Simulation summary

According to r2SCAN+rVV10, Y2PoS2 (space group P-3m1) has a hull distance of 15 meV atom⁻¹, a cohesive energy Ec of 5.51 eV per atom, a mass density of 5.53 g cm⁻³ and a ΔHf (incl. SOC) of -2.011 eV per atom.
At the r2SCAN+rVV10 with HSE06 band edges level, Fd-3m Si(100) on P4/nmm LaCuOS(102) shows a hole barrier from Si into LaCuOS of 1.05 eV and an electron barrier from LaCuOS into Si of -0.69 eV.
According to r2SCAN, Ti6TaIn3 (space group P21/m) has an avg. Bader vol. (Ti) of 13.8 Å^3, an avg. Bader vol. (Ta) of 25.0 Å^3 and an avg. Bader vol. (In) of 25.8 Å^3.
According to r2SCAN+U, Cu1 Li1 O4 Sb1 (space group Imma) has an EFG Vzz (Li) of -0.053 ×10²¹ V/m², an EFG asymmetry parameter η at the Li site of 0.49, a magnitude of the Li quadrupole coupling constant of 0.051 MHz, a highest-frequency Li NQR line of 0.027 MHz, an EFG Vzz (Cu) of -15.1 ×10²¹ V/m² and an EFG asymmetry parameter η at the Cu site of 0.10.
At the r2SCAN+rVV10 shifted to the HSE06 gap level, H2 Si1 Sr3 (space group Cmcm) shows a calculated absorption threshold measured from the band-gap energy of 0.13 eV, a photon energy at which the direct absorption coefficient reaches 10 μm⁻¹ of 1.60 eV, a linear absorption coefficient (direct transitions, 589 nm) of 53 per μm and an ideal solar cell efficiency η (thickness L = 0.5 μm, direct absorption) of 23.1 %.
According to r2SCAN+U, Fe1 O6 Rh1 Te1 (space group P42nm) has a Pugh ratio (K/G) of 2.33, a speed of longitudinal sound waves of 7.27 km/s, a shear wave velocity of 3.80 km/s, a vm of 4.25 km/s, a Debye temperature of 571 K and a minimum lattice thermal conductivity of 1.7 W/m-K.
At the r2SCAN level, Ag2 Br6 Ir1 (space group Fm-3m) shows a mass density of 6.064 g cm⁻³, a mean nearest-neighbour distance of 2.681 angstrom, a unit-cell parameter a of 9.906 angstrom and a ⟨dNN⟩ (Ag site, 12-fold coordination) of 3.502 angstrom.
According to HSE06, monoclinic WO3 (space group P21/c) (-2% uniaxial strain along [100]) (remark: doubtful: the cell isn't fully relaxed) has a lowest optical phonon frequency at Γ (imaginary shown as negative) of 39.46 1/cm.